PBEsol predicts that La2CrVO6 [R-3] (remark: not the ground state) has a magnetic moment of 5.0 μB/formula unit.

r2SCAN predicts that rubidium auride [Cmcm] has a magnetic moment of 0.00 μB/formula unit.